First-principles data

With r2SCAN meta-GGA, we obtain for tetragonal AgSbV (P4/nmm) a N(E<sub>F</sub>) with SOC of 0.45 per eV per atom. With r2SCAN meta-GGA, we obtain for tetragonal LaNiSi<sub>3</sub> (I4mm) an atomic volume of 16.9 Å³/atom. With HSE06 hybrid DFT, we obtain for orthorhombic cesium lead chloride (Pnma) an electronic part of the relative permittivity (ε<sub>el</sub>) of 3.42, an index of refraction (n) of 1.85, a n<sub>max</sub> − n<sub>min</sub> of 0.032, a below-bandgap Fresnel reflectance of 0.089 and an electronic polarizability volume of 18.4 Å³ per formula unit. Calculations on monoclinic hafnium molybdate (C2/c) with r2SCAN meta-GGA yield a crystal density of 5.83 g/cm^3, an energy relative to the most stable decomposition products of -6 meV/atom and a cohesive energy per atom of 6.22 eV per atom. With r2SCAN+rVV10, we obtain for amorphous Si<sub>22.4</sub>Y<sub>8.9</sub>Al<sub>4.3</sub>O<sub>64.5</sub> (remark: a learned potential made the glass; this method failed its lab check; its conductivities tend to be low) an Allen-Feldman thermal conductivity at 300 K of 0.775 W/m·K and a 300 K thermal diffusivity of 0.402 mm²/s. With HSE06 hybrid DFT, we obtain for monoclinic barium tellurite (BaTeO<sub>3</sub>) (P2<sub>1</sub>/c) an electronic part of the relative permittivity (ε<sub>el</sub>) of 3.25, an index of refraction (n) of 1.80, a n<sub>max</sub> − n<sub>min</sub> of 0.100, a below-bandgap Fresnel reflectance of 0.082 and an electronic polarizability volume of 10.0 Å³ per formula unit. With HSE06 hybrid DFT, we obtain for SrPbS2 (P4/mmm) a computed minimum direct band gap of 1.282 eV. With r2SCAN meta-GGA, we obtain for cubic Co<sub>3</sub>FeS<sub>4</sub> (P-43m) a bare intraband plasma frequency ħω_p of 1.93 eV, a first (lowest) plasmon energy of 20.36 eV, a solar-weighted absorptance of an optically thick sample of 66 %, a visible transmittance T<sub>vis</sub> at a film thickness of 10 nm of 43 % and an average interband contribution to Im(ε) in the 800–2500 nm range of 6.6. With MS2, we obtain for Ag2ZnSiTe4 (I-42m) a computed minimum direct band gap of 0.387 eV. With r2SCAN meta-GGA, we obtain for CaYGa2Al2 (P-3m1) a ΔH<sub>f</sub> of -0.54 eV per atom. With r2SCAN+U, we obtain for monoclinic Ca<sub>2</sub>CoO<sub>6</sub>W (P2<sub>1</sub>/c) a Co 3d orbital occupancy per atom of 7.2, a cobalt 3d band centre (filled states only, valence band top at zero) of -2.52 eV, a W 5d orbital occupancy per atom of 3.0, a tungsten 5d band centre (filled states only, valence band top at zero) of -4.91 eV, an O 2p orbital occupancy per atom of 5.1 and an oxygen 2p band centre (filled states only, valence band top at zero) of -2.95 eV. With r2SCAN+rVV10 with HSE06 band edges, we obtain for a N<sub>S</sub> center in rhombohedral CuS<sub>3</sub>Sb (R-3) a (0/-) level relative to the valence band maximum of 0.06 eV and a (0/-) level's depth below the conduction band minimum of 0.81 eV. Calculations on La2Ni4AlSi3 (P-4m2) with r2SCAN meta-GGA yield a ΔH<sub>f</sub> of -0.74 eV per atom. Calculations on RuInO4 (P21/c) (+3% biaxial strain in the (001) plane, other dimensions held) with r2SCAN meta-GGA yield a mean distance to the closest neighbouring atom of 1.989 Å, a shortest O–neighbor distance in the first coordination shell of 1.940 Å and a first-shell O bond distance (max.) of 2.185 Å. With HSE06 hybrid DFT, we obtain for monoclinic Br<sub>8</sub>Cd<sub>2</sub>MnNa (P2/m) a computed E<sub>g</sub> of 1.29 eV. With r2SCAN+rVV10 shifted to the HSE06 gap, we obtain for tetragonal NaScTe<sub>4</sub> (P4/nbm) an ordinary refractive index at 589 nm of 5.29 and a refractive index along the c axis at 589 nm of 2.84.